HfTeSe in C2/m by HSE06+D3(BJ) (remark: doubtful: it includes the strain energy of another functional's geometry) -> enthalpy of mixing ΔH_mix from the P-3m1 end members HfSe2 and HfTe2 6.900 meV/atom